{"formula": "BaPb2I6", "sg": "R-3m, no. 166", "xc": "r2SCAN+rVV10", "unit cell volume (hexagonal axes, 27 atoms) [Å³]": 1220, "volume per atom [Å³]": 45.17}
{"formula": "CoPd2AuIn2", "sg": "P-4m2, no. 115", "xc": "PBEsol", "unit cell volume [Å³]": 101.2, "number of formula units Z": 1}
{"formula": "HfZr4N5", "sg": "I4/m, no. 87", "xc": "PBEsol", "unit cell volume [Å³]": 234.4, "number of formula units Z": 2}
{"formula": "Zr2Ti2CoIrSi4", "sg": "C222, no. 21", "xc": "HSE06", "unit cell volume [Å³]": 312.8, "number of formula units Z": 2}
{"formula": "Y2RuGa2", "sg": "C2/m, no. 12", "xc": "r2SCAN", "unit cell volume [Å³]": 421.2, "number of atoms in the cell": 20, "volume per atom [Å³]": 21.06}
{"formula": "GeSi5C2", "sg": "Amm2, no. 38", "xc": "PET-OMAD-S (machine-learned potential)", "unit cell volume [Å³]": 240.2, "number of formula units Z": 2, "volume per atom [Å³]": 15.01}
{"formula": "Mg2GeSiN4", "sg": "Pc, no. 7", "xc": "PBEsol", "unit cell volume [Å³]": 179.2, "number of formula units Z": 2}
{"formula": "dolomite-type CdMgC2O6", "sg": "R-3, no. 148", "xc": "PBEsol", "unit cell volume (hexagonal axes) [Å³]": 308.5, "number of formula units Z": 3, "volume per atom [Å³]": 10.28}
{"formula": "WZrC2", "sg": "R-3m, no. 166", "xc": "r2SCAN", "unit cell volume (hexagonal axes, Z = 3) [Å³]": 137.9}
{"formula": "PtPb", "sg": "P63/mmc", "xc": "PBE", "unit cell volume (4 atoms) [Å³]": 92.49}
{"formula": "Rb2Ta3SnSb4", "sg": "R-3m, no. 166", "xc": "r2SCAN+rVV10", "unit cell volume (hexagonal axes) [Å³]": 873.6, "number of formula units Z": 3}
{"formula": "BeHgGe2As4", "sg": "I-42m", "xc": "optPBE-vdW", "unit cell volume [Å³]": 377.0, "number of formula units Z": 2}
{"formula": "Ge4SSeTe2", "sg": "Pm", "xc": "rev-vdW-DF2", "unit cell volume [Å³]": 201.4, "number of formula units Z": 1, "volume per atom [Å³]": 25.18}
{"formula": "Sn4S2OSe3Te2", "sg": "Pm, no. 6", "xc": "r2SCAN+rVV10", "unit cell volume [Å³]": 306.1, "number of atoms in the cell": 12, "volume per atom [Å³]": 25.51}
{"formula": "VPd5Te", "sg": "P4/mmm, no. 123", "xc": "CHGNet 0.3.0 (machine-learned potential)", "unit cell volume [Å³]": 120.2, "number of atoms in the cell": 7}
{"formula": "Heusler LiAg2Sn", "xc": "PBEsol", "unit cell volume (16 atoms) [Å³]": 280.7}